At the r2SCAN+U level, CrV2O6 (space group Pc) shows a conduction-band effective mass of 3.50 m_e. At the r2SCAN+rVV10 level, tetragonal lithium cadmium aluminum telluride LiCd₂AlTe₄ (space group #82) shows a conduction-band effective mass of 0.18 m_e. According to r2SCAN+U, tetragonal MnSbF₄ (space group #141) has a conduction-band effective mass of 1.10 m_e. According to HSE06 hybrid DFT, monoclinic SnS₂O₈ (space group #12) has a conduction-band effective mass of 0.74 m_e. According to r2SCAN+rVV10, trigonal GaSF (space group #156) has a conduction-band effective mass of 0.29 m_e. According to r2SCAN meta-GGA, orthorhombic Ba₄SbCl₅ (space group #71) has a conduction-band effective mass of 0.48 m_e. According to r2SCAN meta-GGA, monoclinic ordered AlTa₀.₅Nb₀.₅O₄ (space group #8) (remark: doubtful) has a conduction-band effective mass of 1.52 m_e. According to r2SCAN+rVV10, orthorhombic potassium zinc chloride K₂ZnCl₄ (space group #33) has a conduction-band effective mass of 0.46 m_e. According to rSCAN, monoclinic zirconium platinum sulfide ZrPtS₄ (space group #10) (under uniaxial strain of +1% in the [001] direction) has a conduction-band effective mass of 0.45 m_e. According to DFT (PBEsol), cubic CaSiO₃ perovskite (space group #221) has a conduction-band effective mass of 0.38 m_e. According to r2SCAN+U, monoclinic ZnGe₂VO₆ (space group #14) has a conduction-band effective mass of 0.43 m_e. According to r2SCAN+D3(BJ), NaLiCdSiS2Se2 (space group P1) has a conduction-band effective mass of 0.25 m_e. According to r2SCAN+rVV10, monoclinic rubidium lead bromide RbPb₃Br₇ (space group #12) has a conduction-band effective mass of 0.43 m_e. According to r2SCAN+rVV10, C9H8ClNO3 (space group P-1) has a conduction-band effective mass of 5.70 m_e. At the r2SCAN meta-GGA level, tetragonal ScGeSbO₆ (space group #102) shows a conduction-band effective mass of 0.39 m_e. According to r2SCAN+rVV10, trigonal Tm₂GeAt₂ (space group #164) has a conduction-band effective mass of 0.34 m_e. At the r2SCAN meta-GGA level, BaPoTeO6 (space group P312) shows a conduction-band effective mass of 1.50 m_e. At the SCAN+rVV10 level, Ga2Al2Te3S3 (space group Cm) shows a conduction-band effective mass of 0.39 m_e. According to r2SCAN+U, KNiVO4·H2O (space group Pmn21) has a conduction-band effective mass of 18.00 m_e. According to DFT (PBEsol), rhombohedral ordered Rb₀.₅K₀.₅Ba₀.₅Sr₀.₅Cl₃ (space group #146) has a conduction-band effective mass of 0.45 m_e. According to N12, monoclinic RhIrSr₆C₆P₄N₂ (space group #6) (remark: doubtful: the gap is so narrow that the bands may be inverted) has a conduction-band effective mass of 1.82 m_e. At the r2SCAN+rVV10 level, monoclinic cesium lanthanum terbium sulfide Cs₂LaTbS₄ (space group #10) shows a conduction-band effective mass of 0.54 m_e. According to r2SCAN meta-GGA, orthorhombic indium tantalum vanadium oxide In₆TaVO₈ (space group #25) has a conduction-band effective mass of 0.86 m_e. At the r2SCAN meta-GGA level, orthorhombic barium calcium mercury fluoride BaCaHgF₆ (space group #44) shows a conduction-band effective mass of 0.74 m_e. According to PBEsol+D3(BJ), monoclinic CdAu₂SiS₃Te (space group #8) has a conduction-band effective mass of 0.34 m_e. At the r2SCAN+rVV10 level, Cs2NpBr8 (space group C2/m) shows a conduction-band effective mass of 7.50 m_e. According to r2SCAN meta-GGA, trigonal AlIn₂P₂As (space group #156) ((0001)-plane biaxial strain: +1.6%, cell clamped out of plane) has a conduction-band effective mass of 0.09 m_e. At the r2SCAN+rVV10 level, (N2H6)Br2·2H2O (space group P21/c) shows a conduction-band effective mass of 0.54 m_e. According to r2SCAN meta-GGA, tetragonal ordered Mg₀.₂₅Cd₀.₅Zn₀.₂₅Se (space group #111) has a conduction-band effective mass of 0.14 m_e. According to r2SCAN+rVV10, SbF3 (space group R-3) has a conduction-band effective mass of 1.70 m_e. At the r2SCAN+U+rVV10 level, tetragonal thallium silver cobalt chloride TlAgCoCl₄ (space group #82) shows a conduction-band effective mass of 24.00 m_e. According to DFT (PBEsol), trigonal strontium beryllium phosphide SrBe₂P₂ (space group #164) (remark: doubtful) has a conduction-band effective mass of 0.41 m_e.